Computed values

Crystal	Space group	Method	Average transport spin polarization P (phonon scattering only) [%]	Highest spin polarisation of the phonon-limited conductivity along any direction [%]	Magnitude of the mean spin polarization P of the phonon-limited conductivity [%]	Minimum eigenvalue of the electron-phonon resistivity tensor ρe-ph at room temperature [μΩ cm]
RhFe3	Fm-3m, No. 225	DFT-PBEsol	74	74	74	7.51
VMn2B4	Immm	DFT-PBEsol	19	45	19	13.88